Compound & Symmetry & System & Method & Remark & Result \\
\hline
In₂Ga₈Al & P4/mmm, #123 & - & r2SCAN meta-GGA & - & permittivity at 633 nm (ε1) -34; permittivity at 633 nm (ε2) 27 \\
Hg(PF6)Br & P1 & - & r²SCAN+rVV10 & - & field gradient Vzz (P) -0.83 ×10²¹ V/m²; field gradient's asymmetry (P) 0.22; field gradient Vzz (Br) 50.0 ×10²¹ V/m²; field gradient's asymmetry (Br) 0.87; quadrupole coupling size (Br) 374 MHz; highest NQR line (Br) 209 MHz \\
TaH (tantalum monohydride) & Cccm, #66 & - & r2SCAN meta-GGA & - & unscreened plasma energy of free electrons 5.83 eV; least unscreened plasma energy over polarisations 5.28 eV; lowest plasmon 22.47 eV; plasmonic quality −ε1/ε2 at 633 nm 0.04; sunlight absorbed by an opaque piece 40 %; daylight through a 10 nm film 25 % \\
BaCa₃Pt & P1̄, #2 & - & r²SCAN+rVV10 & - & energy of formation -0.44 eV/atom \\
CdZnSe2 & I-42d & F on Se's site & r²SCAN+rVV10 with HSE06 band edges & - & emission width at 300 K (hole capture at charge -1) 0.39 eV \\
Ho2O2(SO4) & C2/c & holes & HSE06 hybrid DFT & - & Seebeck coefficient at 300 K (doping 1e+18 per cm³) 777 μV/K; Seebeck coefficient at 300 K (doping 1e+19 per cm³) 578 μV/K; Seebeck coefficient at 300 K (doping 1e+20 per cm³) 380 μV/K; Seebeck coefficient at 300 K (doping 1e+21 per cm³) 184 μV/K \\
YPt₂Ag & I4/mmm, #139 & - & r2SCAN meta-GGA & - & absorption of a small sphere in water (400 to 700 nm) 14 μm²/μm³; absorption of a small sphere in water (700 to 1350 nm) 4.6 μm²/μm³ \\
film of tetragonal Hf₃Si₂(110) on cubic CaO(100), lattice match 2 & - & - & r²SCAN+rVV10 & this method failed a lab check: work of separation & work of separation 1.37 J/m² \\
Hg₂Zn₂S₃Se & Cm, #8 & - & vdW-DF-cx & - & energy of formation -0.54 eV/atom \\
DyNi₂P₂ & I4/mmm, #139 & - & r2SCAN meta-GGA & - & density 8.20 g/cm³; energy above competing phases -9 meV/atom; states at Fermi level 0.30 per eV per atom \\
NaBaNdSi3O9 & P212121 & - & r2SCAN meta-GGA & - & field gradient Vzz (Na) -1.02 ×10²¹ V/m²; field gradient's asymmetry (Na) 0.83; quadrupole coupling size (Na) 2.57 MHz; highest NQR line (Na) 1.42 MHz; field gradient Vzz (Ba) -8.13 ×10²¹ V/m²; field gradient's asymmetry (Ba) 0.70 \\
BaTi₈O₁₆ & C2/c, #15 & - & r²SCAN+U & - & net moment 0.00 μB/atom \\
InAlS₂ & I4/mcm, #140 & - & r2SCAN meta-GGA & - & lowest optical phonon at the zone centre (negative if imaginary) 51.43 cm⁻¹ \\
BiSb₃Se₆ & P2₁/m, #11 & Sn substitutional on Bi & HSE06 hybrid DFT & - & transition level above valence band (0/-1) 0.00 eV; transition level below conduction band (0/-1) 0.83 eV \\
AlSiP & Cm, #8 & - & r²SCAN+D3(BJ) & - & static permittivity 10.5 \\
Ba2Cu2F7 & P-1 & - & r²SCAN+U & - & energy of formation -2.94 eV/atom \\